DFT results

HSE06+SOC predicts that a Ga0.875In0.125As/GaP0.25As0.75 heterostructure, pseudomorphic on GaAs(001) has an E_c(second layer) - E_c(first layer) of 0.286 eV, an E_v(first layer) - E_v(second layer) of 0.131 eV, a calculated band gap E_g of the first layer of 1.09 eV and a calculated band gap E_g of the second layer of 1.51 eV.
In experiments on YScO3 (amorphous), the band gap is 6.0 eV (film). HSE gives hexagonal YScO3 (P6_3/mmc) a calculated minimum direct energy gap of 4.91 eV and a calculated band gap with SOC of 4.91 eV.
r²SCAN+rVV10 gives trigonal MgIn4S7 (P-3m1) a dE_g/dP of -97.7 meV/GPa, a calculated bandgap volume deformation potential α_V of 3.46 eV, a calculated change in the smallest direct energy gap per unit volumetric strain of -0.18 eV and a bulk modulus B of 35.4 GPa.
PBEsol+D3 predicts that trigonal ZnBi2 (P-3m1) has a mean magnitude of the group velocity on the Fermi surface of 8.028 10⁵ m/s.
r²SCAN predicts that tetragonal Rb4NpO5 (I4) has an average volume per atom of 20.7 A^3/atom.
r²SCAN predicts that antiperovskite Ti3AlN (1 1 0) (half a layer of Ti termination above TiAlN) has a change in distance of the outermost Ti atoms from the slab midplane on relaxation of -0.34 Å.
When PdTe2 (P-3m1) is measured, the formation enthalpy is -75.75 kJ/mol (298.15 K, solution calorimetry). vdW-DF-cx predicts that CdI2-type PdTe2 has a formation energy per atom of -0.34 eV atom⁻¹.
HSE gives monoclinic CsRb2Ir3S6 (Cm) (-2% biaxial strain in the (001) plane) a maximum first-shell bond length around iridium of 2.400 Å and a strain component in the direction normal to (001) of 1.477 %.
r²SCAN gives tetragonal CaPtSn3 (I4mm) (remark: metallic, and in good metals electrons carry most of the heat) a ratio of bulk modulus to shear modulus of 6.64, a v_l of 3.34 km/s, a shear sound velocity of 1.18 km/s, an average sound velocity of 1.34 km/s, a characteristic Debye temperature Θ of 136 K and a κ_min of 0.37 W/(m K).
r²SCAN+rVV10 predicts that rhombohedral BaSrPdZn (R3m) has a V_zz at the Zn nucleus of 7.42 ×10²¹ V/m², a η_Q(Zn) of 0.00, an unsigned quadrupole coupling constant (QCC) of Zn of 21.9 MHz and a highest nuclear quadrupole resonance frequency of zinc of 6.56 MHz.
r²SCAN gives tetragonal CaNb2Rh3 (P4/mmm) a formation energy per atom of -0.38 eV atom⁻¹.
PBEsol+DMFT predicts that cubic MoFe4Au (F-43m) (+1% biaxial strain in the (001) plane) has a largest persistent d-electron local moment in the paramagnet of 1.185 μ_B, a maximum equal-time d-shell moment of 2.088 μ_B and a quasiparticle mass enhancement factor m*/m_b of 2.795.
r²SCAN gives monoclinic YCuS2 (P2_1/c) a formation energy per atom of -1.60 eV atom⁻¹.
r²SCAN predicts that trigonal YCu3(OH)6Cl3 (P-3m1) has a ratio of bulk modulus to shear modulus of 2.28, a v_l of 5.34 km/s, a shear sound velocity of 2.81 km/s, an average sound velocity of 3.14 km/s, a characteristic Debye temperature Θ of 412 K and a κ_min of 1.2 W/(m K).
HSE gives Ni4SnSb (P4mm) a formation energy per atom of -0.15 eV atom⁻¹.
Experimentally, YPt2Al3 (YPt2Al3 type, Cmmm) has a density of 8.93 g/cm³ (single crystal, X-ray density, single-crystal XRD). r²SCAN predicts that hexagonal YPt2Al3 (P6/mmm) has a modulus of elasticity in shear of 71.2 GPa, an elastic modulus (E) of 183 GPa, a Poisson's ratio ν of 0.29, a mass per unit volume of 8.81 g/cm³, a bulk modulus B of 142 GPa and a universal anisotropy index A^U of 0.05.
r²SCAN gives TaNiRuPd (Pmmm) a modulus of elasticity in shear of 120 GPa, an elastic modulus (E) of 310 GPa, a Poisson's ratio ν of 0.29, a mass per unit volume of 13.3 g/cm³, a bulk modulus B of 250 GPa and a universal anisotropy index A^U of 0.75.
r²SCAN gives tetragonal MnFeCrSe4 (P4_122) a Mn 3d orbital occupancy per atom of 5.3, a centre of gravity of the occupied Mn 3d states with respect to the Fermi energy of -3.39 eV, a Fe 3d orbital occupancy per atom of 6.1, a centre of gravity of the occupied Fe 3d states with respect to the Fermi energy of -4.77 eV, a Cr 3d orbital occupancy per atom of 4.7 and a centre of gravity of the occupied Cr 3d states with respect to the Fermi energy of -2.63 eV.
r²SCAN gives tetragonal Ti3CrIr12 (P4/mmm) a Ti 3d contribution to N(E_F) in states per eV per Ti atom of 0.29, a Cr 3d contribution to N(E_F) in states per eV per Cr atom of 0.72 and an Ir 5d contribution to N(E_F) in states per eV per Ir atom of 0.59.
mBEEF gives NbWGe (P4/nmm) a formation energy per atom of -0.18 eV atom⁻¹.
r²SCAN with HSE06 band edges gives interstitial S in TbHo3S6 (P21/m) (in the growth that favours it most) (remark: further charges may be stable) a ΔH_f (E_F = E_VBM + E_g/2) of 1.28 eV.
HSE gives rhombohedral Na4Np3ZrS8 (R-3m) a calculated energy band gap of 0.00 eV.
r²SCAN+rVV10 gives trigonal V2MoSe4S2 (P3m1) a formation energy per atom of -0.87 eV atom⁻¹.
r²SCAN predicts that rhombohedral Zn3GaRhO6 (R3m) has a V_zz at the Ga nucleus of -2.10 ×10²¹ V/m², a η_Q(Ga) of 0.00, an unsigned quadrupole coupling constant (QCC) of Ga of 8.68 MHz, a highest nuclear quadrupole resonance frequency of gallium of 4.34 MHz, a V_zz at the Rh nucleus of -3.69 ×10²¹ V/m² and a η_Q(Rh) of 0.00.